DFT results

When a missing B atom in beta-CaB4O7 (Wyckoff site 4b, x = 0.25, y = 0.82, z = 0.02, growth conditions minimizing the defect formation energy) is calculated with r2SCAN with HSE06 band edges (remark: further charges may be stable), the formation energy at the VBM for charge state -3 is 12.72 eV.
We ran r2SCAN with HSE06 band edges on Cr on Zn's site in Hg2CdZnS4 [I-42m] (in the growth that favours it most) (remark: further charges may be stable) and found that its formation energy at the VBM for charge state +4 is 0.42 eV, its formation energy at the VBM for charge state +3 is -0.09 eV, its formation energy at the VBM for charge state +2 is -0.37 eV, its formation energy at the VBM for charge state +1 is 0.21 eV, its formation energy at the VBM for charge state 0 is 1.38 eV and its formation energy at the VBM for charge state -1 is 3.37 eV.
We ran r2SCAN+rVV10 with HSE06 band edges on the H interstitial in BaYAgTe3 [No. 63] (growth conditions most conducive to defect formation) (remark: further charges may be stable) and found that its formation energy at the VBM for charge state +1 is 1.33 eV and its formation energy at the VBM for charge state -1 is 2.57 eV.
We ran r2SCAN with HSE06 band edges on a Bi interstitial in YBiO3 [No. 62] (growth conditions most conducive to defect formation) (remark: further charges may be stable) and found that its formation energy at the VBM for charge state -2 is 11.30 eV and its formation energy at the VBM for charge state -3 is 13.46 eV.
We ran r2SCAN+rVV10 with HSE06 band edges on Ba-site Na in rock-salt BaTe (growth conditions most conducive to defect formation) (remark: further charges may be stable) and found that its formation energy at the VBM for charge state +1 is 1.32 eV, its formation energy at the VBM for charge state 0 is 1.04 eV and its formation energy at the VBM for charge state -1 is 1.33 eV.
We ran r2SCAN with HSE06 band edges on a Li-on-Ge antisite in Li2SrGeS4 [No. 121] (growth conditions most conducive to defect formation) and found that its formation energy at the VBM for charge state +3 is 0.46 eV, its formation energy at the VBM for charge state +2 is 0.86 eV, its formation energy at the VBM for charge state +1 is 1.41 eV, its formation energy at the VBM for charge state 0 is 2.78 eV, its formation energy at the VBM for charge state -1 is 3.66 eV and its formation energy at the VBM for charge state -2 is 6.11 eV.
We ran r2SCAN with HSE06 band edges on Zr-site Al in BaZrO3 [No. 167] (growth conditions most conducive to defect formation) and found that its formation energy at the VBM for charge state +3 is 1.11 eV, its formation energy at the VBM for charge state +1 is 0.97 eV, its formation energy at the VBM for charge state 0 is 1.77 eV and its formation energy at the VBM for charge state -1 is 2.70 eV.
We ran r2SCAN with HSE06 band edges on Y-site Eu in 4M-YSeF (2e site at (0.54, 0.25, 0.37), most favorable growth conditions for the defect) and found that its formation energy at the VBM for charge state +1 is 0.82 eV, its formation energy at the VBM for charge state 0 is 0.55 eV and its formation energy at the VBM for charge state -1 is 1.86 eV.